According to r²SCAN+U+rVV10, Br6 Cu1 Pu1 Tl1 in C2/c has a net magnetic moment of 0.00 μB/atom.
According to r²SCAN+U, Na2Cu2Si4O11·2H2O in P-1 has a net magnetic moment of 0.00 μB/atom.
At the DFT (r2SCAN) level, As1 Ga1 S1 Zn1 in R3m shows a net magnetic moment of 0.00 μB/atom.
At the rVV10 level, Hf1 S2 Se2 V1 in P-3m1 ((2+2) SL) shows a net magnetic moment of 0.19 μB/atom.
According to r²SCAN+rVV10, GeV2Se5 in P-1 has a net magnetic moment of 0.38 μB/atom.
According to r²SCAN+U+rVV10, NiF3 in C2/m has a net magnetic moment of 0.00 μB/atom.
According to DFT (r2SCAN), Bi1 La14 Mg1 in P4/mmm has a net magnetic moment of 0.00 μB/atom.
At the hybrid DFT (HSE06) level, Sr2MgGa3 in Cm shows a net magnetic moment of 0.00 μB/atom.
According to DFT (r2SCAN), Ge1 O6 Zr2 in Pbcn has a net magnetic moment of 0.00 μB/atom.
According to r²SCAN+rVV10, Ba1 Mn2 O8 Sr2 in R3m has a net magnetic moment of 0.31 μB/atom.
At the HSEsol level, the (100) surface of Cu1 Ni1 in Pnma (thickness t = 3.5 Å) shows a net magnetic moment of 0.44 μB/atom.
According to DFT (r2SCAN), Fe in P6_3/mmc has a net magnetic moment of 2.83 μB/atom. When Fe (Im-3m) is measured, the saturation moment per atom is 2.22 μB (ground state).
According to DFT (r2SCAN), N4 Ti1 Zr2 in Cmc2_1 has a net magnetic moment of 0.00 μB/atom.
At the DFT (r2SCAN) level, Lu4 O12 Ti3 in P-1 shows a net magnetic moment of 0.00 μB/atom.
According to DFT (r2SCAN), Mn1 Rh3 Zn3 in R-3m has a net magnetic moment of 0.61 μB/atom.
According to r²SCAN+U+rVV10, F2 H6 Mn1 N2 in C2/m has a net magnetic moment of 0.00 μB/atom.
At the DFT (r2SCAN) level, Cr4 Si3 in I222 shows a net magnetic moment of 0.13 μB/atom.
According to revPBE+D3, 1T-NiTe2 (remark: D3 may have made this false) has a net magnetic moment of 0.00 μB/atom.
According to DFT (r2SCAN), Cr5 Mo1 in Cmmm has a net magnetic moment of 0.02 μB/atom.
According to r²SCAN+U, Ce2 O4 Sr1 in Pnma has a net magnetic moment of 0.29 μB/atom.
According to LAK, K4BeP14 in P1 has a net magnetic moment of 0.00 μB/atom.
At the DFT (r2SCAN) level, Hf6 O16 Th1 Zr1 in P-42m shows a net magnetic moment of 0.00 μB/atom.
At the DFT (r2SCAN) level, Ca5 La1 in P-62m shows a net magnetic moment of 0.00 μB/atom.
According to r²SCAN+rVV10, Ga1 O1 P1 Zn1 in Pca2_1 has a net magnetic moment of 0.00 μB/atom.
According to DFT (r2SCAN), Sr2RhIr3Sb4 in P-4m2 has a net magnetic moment of 0.06 μB/atom.
At the DFT (r2SCAN) level, Ga2 Mg1 N4 Sn1 in Pc shows a net magnetic moment of 0.00 μB/atom.
At the DFT (r2SCAN) level, Ge1 Ir1 K1 in P4/nmm shows a net magnetic moment of 0.00 μB/atom.
According to r²SCAN+rVV10, Fr3 O3 Tc1 in P2_1/m has a net magnetic moment of 0.00 μB/atom.
At the HISS level, rhombohedral LaFeO3 in R-3c (under an applied pressure of 7.5 GPa) shows a net magnetic moment of 1.00 μB/atom. As measured, LaFeO3 (orthorhombic perovskite, Pnma) at ambient pressure has a saturation moment per atom of 0.0088 μB (single crystal, in a saturating field, weak ferromagnetic moment of canted antiferromagnet, bulk).
At the DFT (r2SCAN) level, Co5 Fe11 in P4/mmm shows a net magnetic moment of 2.42 μB/atom.
According to SCAN, rutile MoO2 in P4_2/mnm has a net magnetic moment of 0.67 μB/atom.
According to hybrid DFT (HSE06), Ba2La4Al3Ti2WO18 in P1 (remark: the magnetic order is undecided) has a net magnetic moment of 0.00 μB/atom.